{"formula": "NbNi5 intermetallic", "sg": "C2/m, no. 12", "xc": "hybrid DFT (HSE06)", "unit cell volume (Z = 2) [Å³]": 137.4}
{"formula": "NbAuAl intermetallic", "sg": "P-6m2, no. 187", "xc": "DFT (PBEsol)", "cell volume V [Å³]": 49.70, "number of formula units Z": 1, "volume per atom [Å³]": 16.57}
{"formula": "tantalum nickel boride TaNiB", "sg": "Cmcm, no. 63", "xc": "DFT (r2SCAN)", "unit cell volume [Å³]": 131.8, "number of atoms in the cell": 12}
{"formula": "manganese iron arsenide MnFeAs", "sg": "P-62m, no. 189", "xc": "PET-OMat-S (machine-learned potential)", "cell volume [Å³]": 118.1, "number of atoms in the cell": 9, "volume per atom [Å³]": 13.12}
{"formula": "cesium vanadium nitride CsVN2", "sg": "Fd-3m, no. 227", "xc": "SevenNet-0 (machine-learned potential)", "unit cell volume [Å³]": 591.5, "number of formula units Z": 8}
{"formula": "francium potassium chloride FrKCl2", "sg": "R-3m, no. 166", "xc": "DFT (r2SCAN)", "unit cell volume (hexagonal axes, 12 atoms) [Å³]": 454.3}
{"formula": "SnSiS4", "sg": "I-4, no. 82", "xc": "DFT (LDA)", "unit-cell volume [Å³]": 276.3, "number of atoms in the cell": 12, "volume per atom [Å³]": 23.03}
{"formula": "In2Ge4O11", "sg": "P-1, no. 2", "xc": "rev-vdW-DF2", "conventional cell volume (Z = 1) [Å³]": 273.8, "volume per atom [Å³]": 16.11}
{"formula": "cadmium scandium oxide Cd2Sc2O5", "sg": "R3m, no. 160", "xc": "MACE-MPA-0 (machine-learned potential)", "cell volume (hexagonal axes) [Å³]": 386.3, "number of atoms in the cell": 27, "volume per atom [Å³]": 14.31}
{"formula": "CaH2O2", "sg": "P-3m1", "xc": "rVV10", "volume of the unit cell (Z = 1) [Å³]": 53.89}
{"formula": "Ti6Al2PN", "sg": "C2/m, no. 12", "xc": "r2SCAN+D3(BJ)", "volume of the conventional unit cell [Å³]": 299.4, "number of formula units Z": 2, "volume per atom [Å³]": 14.97}
{"formula": "barium strontium calcium sulfide Ba2SrCaS4", "sg": "Cmmm, no. 65", "xc": "DFT (r2SCAN)", "conventional cell volume (16 atoms) [Å³]": 473.4}
{"formula": "magnesium titanium carbide MgTi3C2", "sg": "P6_3/mmc, no. 194", "xc": "DFT (r2SCAN)", "conventional cell volume [Å³]": 164.8, "number of formula units Z": 2}
{"formula": "UBi2O6", "sg": "P-3m1", "xc": "hybrid DFT (HSE06)", "unit cell volume [Å³]": 123.6, "number of atoms in the cell": 9}
{"formula": "Hg2SnCl6", "sg": "R-3", "xc": "r2SCAN+rVV10", "unit cell volume (hexagonal axes, 27 atoms) [Å³]": 716.9}
{"formula": "KHfO2F", "sg": "P4/mmm", "xc": "r2SCAN+rVV10", "unit cell volume [Å³]": 70.40, "number of formula units Z": 1, "volume per atom [Å³]": 14.08}
{"formula": "Th3In intermetallic", "sg": "Pm-3n, no. 223", "xc": "DFT (PBE)", "cell volume V (8 atoms) [Å³]": 253.4, "volume per atom [Å³]": 31.68}
{"formula": "SnSi7", "sg": "Pm", "xc": "AM05", "cell volume [Å³]": 173.1, "number of formula units Z": 1}
{"formula": "Nb2CuAl3 intermetallic", "sg": "R-3m, no. 166", "xc": "DFT (r2SCAN)", "volume of the unit cell (hexagonal axes) [Å³]": 271.3, "number of formula units Z": 3}
{"formula": "PdPtCu6", "sg": "Fm-3m", "xc": "DFT (PBE)", "cell volume [Å³]": 413.0, "number of atoms in the cell": 32}
{"formula": "Ca2MgCu2 intermetallic", "sg": "Immm, no. 71", "xc": "BEEF-vdW", "volume of the unit cell [Å³]": 239.8, "number of atoms in the cell": 10}
{"formula": "PrCr4C4", "sg": "P42/n", "xc": "DFT (PBE)", "unit cell volume [Å³]": 191.2, "number of atoms in the cell": 18, "volume per atom [Å³]": 10.62}
{"formula": "calcium zirconium tantalum oxide Ca2ZrTaO6", "sg": "P4/mmm, no. 123", "xc": "DFT (r2SCAN)", "volume of the conventional unit cell [Å³]": 133.5, "number of formula units Z": 1}
{"formula": "SrCa intermetallic", "sg": "R-3m, no. 166", "xc": "DFT (PBEsol)", "unit cell volume (hexagonal axes) [Å³]": 276.1, "number of formula units Z": 3, "volume per atom [Å³]": 46.02}
{"formula": "ytterbium lutetium copper selenide YbLuCuSe3", "sg": "Cmcm, no. 63", "xc": "r2SCAN+rVV10", "unit-cell volume [Å³]": 522.0, "number of formula units Z": 4}
{"formula": "Pb4Te3S", "sg": "Pm-3m, no. 221", "xc": "DFT (r2SCAN)", "unit cell volume (8 atoms) [Å³]": 263.1, "volume per atom [Å³]": 32.88}
{"formula": "Fe2Pt3PdNi2 intermetallic", "sg": "Pmm2, no. 25", "xc": "DFT (PBE)", "volume of the conventional unit cell [Å³]": 109.6, "number of formula units Z": 1}
{"formula": "CaNiPb intermetallic", "sg": "P4/nmm, no. 129", "xc": "PET-OMat-S (machine-learned potential)", "unit cell volume [Å³]": 142.8, "number of formula units Z": 2}
{"formula": "Pd5GeSb", "sg": "P4/mmm, no. 123", "xc": "DFT (r2SCAN)", "volume of the unit cell (Z = 1) [Å³]": 113.6}
{"formula": "InAlPAs", "sg": "Pmm2", "xc": "DFT (PBEsol)", "cell volume [Å³]": 96.08, "number of formula units Z": 1, "volume per atom [Å³]": 24.02}
{"formula": "yttrium cobalt tungsten oxide YCoW2O8", "sg": "P2, no. 3", "xc": "r2SCAN+U", "volume of the unit cell (Z = 2) [Å³]": 285.6}
{"formula": "NbPCl", "sg": "P-6m2, no. 187", "xc": "PBE+D3(BJ)", "volume of the unit cell (Z = 2) [Å³]": 107.2}